Crystal	Space group	System	Theory	Remark	Result
La2Si2O7	#12	-	hybrid DFT (HSE06)	-	theoretical energy gap 6.16 eV
MgZnTeSe	R3m	carriers: electrons	PBEsol, with the gap widened to HSE06's	-	optical dielectric constant ε∞ with the gap opened to match HSE06 5.8; total (electronic + ionic) dielectric constant with the gap shifted to that of HSE06 8.4
K3Fe5(PO4)6	#15	-	hybrid DFT (HSE06)	-	largest unsigned sphere-projected magnetic moment among iron sites 4.08 Bohr magnetons; largest unsigned sphere-projected magnetic moment among oxygen sites 0.12 Bohr magnetons
Al5P2As3	I-4m2	+1% biaxial strain in the (110) plane	DFT (r2SCAN)	without LO-TO splitting	highest-frequency Γ mode without LO–TO splitting 448 cm⁻¹
WO3	P-3	temperature: 300	Boltzmann equation in the hybrid HSE06	-	average lattice thermal conductivity at 300 K from the Boltzmann transport equation (HSE06) 4.77 W/m·K; lattice thermal conductivity along the least conductive direction at 300 K (BTE, HSE06) 3.33 W/m·K; ratio of maximum to minimum directional lattice thermal conductivity at 300 K from the Boltzmann transport equation with HSE06 2.30; mean frequency-normalised phonon linewidth at 300 K from HSE06 Boltzmann transport 1.94 %; fractional contribution of the wave-like channel to κph at T = 300 K (BTE, HSE06 force constants) 11.17 %
MgVSn4	#140	-	DFT (r2SCAN)	-	DOS at EF with SOC 0.37 per eV per atom
WAlO4	Cmmm	K substituting for W, 1 in 4	hybrid DFT (HSE06)	-	mean density of states in a window of roughly ±0.4 eV centred on EF 0.044 states/eV per atom
NaLaTi2O6	#123	-	DFT (r2SCAN)	-	unit-cell edge length a 3.866 Å; lattice constant c 7.827 Å; density 5.019 g cm⁻³; mean distance to the closest neighbouring atom 2.084 Å; minimum first-shell distance around La 2.662 Å; longest La–neighbour distance in the first coordination sphere 2.734 Å
NbRuIrCo	#47	-	DFT-LDA	-	lowest zone-center optical phonon frequency (negative if imaginary) 145.4 cm⁻¹
BaFeF6	#139	-	r2SCAN+U	-	net spin moment 0.50 μB/atom
Ca2PtGeSi2	#69	-	DFT (r2SCAN)	-	shear modulus of elasticity 47.7 GPa; elastic modulus 119 GPa; Poisson's ratio 0.24; density 5.28 g cm⁻³; bulk modulus of elasticity 69.4 GPa; AU 0.88
YAgOTe	#129	mobile electrons	HSE06+SOC	-	Seebeck coefficient S at T = 300 K and doping concentration 1e+18 cm⁻³ -404 uV/K; Seebeck coefficient S at T = 300 K and doping concentration 1e+19 cm⁻³ -247 uV/K; Seebeck coefficient S at T = 300 K and doping concentration 1e+20 cm⁻³ -181 uV/K; Seebeck coefficient S at T = 300 K and doping concentration 1e+21 cm⁻³ -88 uV/K
MgZnZrTiN4	#10	-	DFT (r2SCAN)	-	V/N 10.6 Å³ per atom
Mg2PbGeP4	#82	-	hybrid DFT (HSE06)	-	theoretical energy gap 1.65 eV
Ag2SiF6	#12	-	r2SCAN shifted to the HSE06 gap	-	direct-transition absorption onset at α = 1 × 10⁴ cm⁻¹ 5.19 eV; theoretical E_onset − Eg 0.63 eV; direct-transition absorption onset at α = 10 × 10⁴ cm⁻¹ 6.99 eV; direct optical absorption coefficient α at λ = 589 nm 0.00 per μm; photovoltaic efficiency limit of a 0.5 μm film from direct optical transitions 0.0 %
Al4B3P7	#44	-	DFT (PBEsol)	-	average electron effective mass 0.36 m₀